First-principles data

crystal, space group, case, expt., functional, remark, result
Cs2HgBr4, "P21/c, No. 14", -, -, HSE06 hybrid DFT, -, calculated least direct gap 3.74 eV
Ti3Mn2Pd, P4/mmm, on the lattice of Hf3Mn2Pd, -, r2SCAN meta-GGA, -, density of states within about 0.2 eV of the Fermi level 0.358 states/eV per atom
4H-SiC, -, vacancy–boron complex (V_C–B_C), -, HSE06 hybrid DFT, -, transition level above valence band (+1/0) 1.94 eV; transition level below conduction band (+1/0) 1.20 eV; transition level above valence band (0/-1) 1.98 eV; transition level below conduction band (0/-1) 1.16 eV
Ca2PdH4, "I4/mmm, No. 139", -, -, DFT (PBEsol), -, lowest optical phonon at the zone centre (negative if imaginary) 125.2 cm⁻¹
Bi10O12(SeO4)3, C2, "Pb on Bi's site, site 4c at 0.24 0.5 0.82, in equilibrium with the phases into which the crystal would decompose", -, r2SCAN with HSE06 band edges, further charges may be stable, formation energy with Fermi level at valence band top (charge -1) 1.98 eV
YPt2O4, "I41/a, No. 88", -, -, r2SCAN meta-GGA, -, colour CIELAB (L*) 43; colour CIELAB (a*) 18; colour CIELAB (b*) -4; colour CIELAB (C*) 19
TaMn2FeC, P4/mmm, -, -, r2SCAN meta-GGA, -, colour CIELAB (L*) 79; colour CIELAB (a*) -2; colour CIELAB (b*) 1; colour CIELAB (C*) 2
CaMnOSe, "Cmc21, No. 36", -, -, r2SCAN meta-GGA, -, Neel temperature 197 K; mean field temperature 576 K; Curie Weiss temperature -626 K; magnon bandwidth 59 meV; fastest magnon speed 23 km/s
Sr3CrSn2O9, C2/m, -, -, r2SCAN+U, -, calculated band gap 0.8 eV
Fe2NbGa, "P4/mmm, No. 123", -, -, r2SCAN meta-GGA, -, unscreened plasma energy of free electrons 2.56 eV; least unscreened plasma energy over polarisations 2.23 eV; lowest plasmon 19.73 eV; sunlight absorbed by an opaque piece 41 %; daylight through a 10 nm film 14 %; width of hyperbolic range 0.00 eV
PbInNpBr6, "P-31c, No. 163", -, -, r2SCAN+rVV10, -, hole mass (in the ab plane) 17 m_e
Zr6RuIn, "R-3, No. 148", -, -, r2SCAN meta-GGA, -, shear modulus 49.5 GPa; Young's modulus 127 GPa; Poisson ratio 0.28; density 7.33 g/cm³; hydrostatic bulk modulus 96.8 GPa; universal anisotropy index 0.17
LaPdGa2Ge, Imm2, -, -, r2SCAN meta-GGA, -, states at the Fermi level per eV per atom of its element (Ge 4p) 0.13
Ca2ScNbO6, "C2/m, No. 12", -, -, r2SCAN meta-GGA, -, distance to the next valence band 0.02 eV
HgAl2Te3S, "P1, No. 1", -, -, HSE06 hybrid DFT, -, calculated band gap 2.0 eV
VRh2Pt, "Ama2, No. 40", -, -, r2SCAN meta-GGA, -, permittivity at 633 nm (ε1) 3.8; permittivity at 633 nm (ε2) 69
TaNbMn, "Ima2, No. 46", -, -, r2SCAN meta-GGA, -, density of states within about 0.4 eV of the Fermi level 1.059 states/eV per atom; highest zone-centre vibration of the computed cell 305.7 cm⁻¹; energy of mixing from Nb2Mn and Ta2Mn in the I4/mcm structure 69.98 meV/atom
RbCuCl3, "C2/c, No. 15", "(110) facet, terminated by RbCl over Rb", -, r2SCAN meta-GGA, -, tensile surface stress averaged over directions 0.1 N/m
Hf2Pd3Cu4, "C2/m, No. 12", -, -, r2SCAN meta-GGA, -, mean Bader charge (Hf) 1.72 e; mean Bader charge (Pd) -0.80 e; mean Bader charge (Cu) -0.26 e
CaY2Cu3, "P4/mmm, No. 123", -, -, r2SCAN meta-GGA, -, reflectance (450 nm) 31 %; reflectance (550 nm) 42 %; reflectance (633 nm) 50 %; reflectance (650 nm) 56 %
ZnBe4Te5, "R3m, No. 160", temperature: 300, -, Boltzmann equation in r2SCAN+rVV10, -, "mean lattice thermal conductivity in r2SCAN with dispersion forces at 300 K 27.4 W/(m K); lattice thermal conductivity in its worst direction at 300 K by the Boltzmann equation in r2SCAN 15.87 W/(m K); ratio of the best direction's lattice thermal conductivity to the worst's at 300 K by the Boltzmann equation in r2SCAN 2.09; mean width of the phonons, as a share of their frequency, at 300 K by the Boltzmann equation in r2SCAN 0.44 %; share of the lattice thermal conductivity that is tunnelling between modes at 300 K by the Boltzmann equation in r2SCAN 0.36 %"
Mo2Co3Ir3, Pm, -, -, r2SCAN meta-GGA, -, mean Bader charge (Mo) 1.00 e; mean Bader charge (Co) 0.11 e; mean Bader charge (Ir) -0.78 e
Nb3B4, "Immm, No. 71", T/K = 300, thermal conductivity 20.5 W/(m K) (300 K), r2SCAN meta-GGA, "metallic, and in good metals electrons carry most of the heat; the lattice part leaves out scattering by electrons, so may be too high", electronic thermal conductivity by Wiedemann Franz at 300 K 74 W/(m K); lattice thermal conductivity (a) 100 W/(m K); lattice thermal conductivity (b) 98 W/(m K); lattice thermal conductivity (c) 62 W/(m K)
Y5GaSe4, "I4/m, No. 87", -, -, r2SCAN meta-GGA, -, elastic constant (C16) 20.2 GPa
Sr2Pd6GeSb, "C2/m, No. 12", -, -, r2SCAN meta-GGA, -, mean Bader charge (Sr) 1.46 e; mean Bader charge (Pd) -0.52 e; mean Bader charge (Ge) 0.20 e; mean Bader charge (Sb) 0.02 e
2-MnP4, -, T/K = 600, -, r2SCAN meta-GGA, -, frequency below which heat is carried in 100 nm grains (50%) 177 cm-1; frequency below which heat is carried in 100 nm grains (90%) 296 cm-1
LiBa2RuO6, "Fm-3m, No. 225", "(110) facet, 5.6 Å thick", -, DFT (PBEsol), -, net moment 0.1 μB/atom
ordered Cd0.5Zn0.5Se, "P-4m2, No. 115", "neutral zinc vacancy (V_Zn), Zn-rich conditions", -, r2SCAN meta-GGA, -, defect formation energy 3.8 eV
Na2GdYO4, "I-4m2, No. 119", -, -, r2SCAN meta-GGA, -, net moment 0.0 μB/atom
CsTiVF6, Imma, -, -, r2SCAN+U, -, mean spins with what they induce (Ti) 1 μB; mean spins with what they induce (V) 3 μB
CaNi4Ga8, "I4/mmm, No. 139", -, -, r2SCAN meta-GGA, -, states at the Fermi level 0.31 per eV per atom
CsVO3, "Pbcm, No. 57", r²SCAN-relaxed geometry, -, DD-RSH-CAM with spin-orbit coupling, -, calculated least direct gap 7.11 eV